Simulation summary

crystal & space group & functional & calculated least direct gap [eV] \\
\hline
CrP2O7 & P21/c & r²SCAN+U & 0.67 \\